DFT results

formula & space group & functional & result \\
\hline
Sc3HfO4 & Cmmm & r2SCAN & unit cell volume 177.9 Å³; number of atoms in the cell 16 \\
BaSrCa2Sn2 & Pmn21 & HSE06 & unit-cell volume 442.0 Å³; number of formula units Z 2 \\